Formula; Space group; Case; Theory; Cleaving energy [J m⁻²]
ordered W0.2Mo0.8Se2; Cm; isolated sheet, number of layers: 1; rVV10; 0.5
Pt2 S10 Sn3; C2/m; isolated sheet, 2 layers thick; SevenNet-0+D3(BJ) (machine-learned potential); 0.3